Calculated properties

| compound | space group | theory | result |
|---|---|---|---|
| Ca<sub>2</sub>Ge<sub>4</sub>Ir<sub>3</sub>Ru | P-4m2, tetragonal | r²SCAN | closest Ir–Ge contact distance 2.46 Å; closest Ru–Ge contact distance 2.46 Å; closest Ca–Ru contact distance 3.23 Å |
| Al<sub>3</sub>Au<sub>3</sub>Y | P2<sub>1</sub>/m, monoclinic | r²SCAN | closest Au–Al contact distance 2.51 Å; closest Y–Au contact distance 2.96 Å |
| cubic K2TeBr6 | Fm-3m | r2SCAN+rVV10 | closest Te–Br contact distance 2.70 Å; closest K–Br contact distance 3.76 Å |
| NSc<sub>4</sub>Si<sub>2</sub> | I4/mmm, tetragonal | r²SCAN | closest Sc–N contact distance 2.11 Å; closest Sc–Si contact distance 2.77 Å |
| PdSr | Pnma, orthorhombic | r²SCAN | nearest-neighbour Pd–Pd distance 2.76 Å; closest Sr–Pd contact distance 3.19 Å |
| Cd<sub>2</sub>F<sub>8</sub>NaZn | Cmmm, orthorhombic | r²SCAN | closest Zn–F contact distance 1.91 Å; closest Na–F contact distance 2.18 Å; closest Cd–F contact distance 2.19 Å |
| Ag<sub>2</sub>Cl<sub>8</sub>KNp | P-1, triclinic | r2SCAN+U | closest Ag–Cl contact distance 2.46 Å; closest Np–Cl contact distance 2.62 Å; closest K–Cl contact distance 3.21 Å |
| Al<sub>3</sub>Co<sub>2</sub>La<sub>5</sub> | Cmcm, orthorhombic | r²SCAN | closest Co–Al contact distance 2.44 Å; closest La–Co contact distance 2.65 Å; closest La–Al contact distance 3.20 Å |
| Ra2YMoO6 | Immm | r2SCAN+U | closest Mo–O contact distance 1.97 Å; closest Y–O contact distance 2.25 Å; closest Ra–O contact distance 2.98 Å |
| Cl<sub>6</sub>I<sub>2</sub>K<sub>3</sub>Ta | C2/m, monoclinic | r2SCAN+rVV10 | closest Ta–Cl contact distance 2.34 Å; closest K–Cl contact distance 3.21 Å; closest K–I contact distance 3.34 Å |
| AlGe | Cmc2<sub>1</sub>, orthorhombic | r²SCAN | closest Al–Ge contact distance 2.48 Å |
| AsCs<sub>2</sub>In | Amm2, orthorhombic | r2SCAN+rVV10 | closest In–As contact distance 2.70 Å; closest Cs–As contact distance 3.74 Å |
| Mg<sub>3</sub>O<sub>7</sub>Sn<sub>2</sub> | Cmc2<sub>1</sub>, orthorhombic | r²SCAN | closest Mg–O contact distance 2.00 Å; closest Sn–O contact distance 2.04 Å |
| CuGeZr<sub>4</sub> | P4/mcc, tetragonal | r²SCAN | nearest-neighbour Cu–Cu distance 2.69 Å; nearest-neighbour Ge–Ge distance 2.69 Å; closest Zr–Cu contact distance 2.82 Å |
| AgNiF3 | R-3 | r2SCAN+U | closest Ni–F contact distance 2.00 Å; closest Ag–F contact distance 2.38 Å |
| Ga<sub>2</sub>LaNi | Cmcm, orthorhombic | r²SCAN | closest Ni–Ga contact distance 2.45 Å; closest La–Ni contact distance 3.07 Å |
| Cl<sub>3</sub>CsKNa | P2<sub>1</sub>/m, monoclinic | r2SCAN+rVV10 | closest Na–Cl contact distance 2.71 Å; closest K–Cl contact distance 3.11 Å; closest Cs–Cl contact distance 3.43 Å |
| CuMgY | Cmcm, orthorhombic | r²SCAN | nearest-neighbour Mg–Mg distance 2.86 Å; closest Mg–Cu contact distance 2.87 Å; closest Y–Cu contact distance 2.93 Å |
| Co<sub>4</sub>La<sub>3</sub>P<sub>4</sub> | Immm, orthorhombic | r²SCAN | closest Co–P contact distance 2.23 Å; closest La–P contact distance 2.99 Å; closest La–Co contact distance 3.03 Å |
| EuCd11 | I41/amd | r²SCAN | nearest-neighbour Cd–Cd distance 2.88 Å; closest Eu–Cd contact distance 3.63 Å |
| Hf<sub>2</sub>Sc<sub>3</sub>Zr | P2<sub>1</sub>/m, monoclinic | r²SCAN | nearest-neighbour Hf–Hf distance 3.13 Å; closest Hf–Zr contact distance 3.14 Å; closest Sc–Hf contact distance 3.14 Å; closest Sc–Zr contact distance 3.15 Å |
| La<sub>2</sub>N<sub>3</sub>Ti | C2/c, monoclinic | r²SCAN | closest Ti–N contact distance 1.90 Å; closest La–N contact distance 2.56 Å |
| TaW | Imma | r²SCAN | nearest-neighbour W–W distance 2.73 Å; closest Ta–W contact distance 2.78 Å |
| CuSiZr | I4/mmm, tetragonal | r²SCAN | closest Cu–Si contact distance 2.47 Å; closest Zr–Si contact distance 2.73 Å |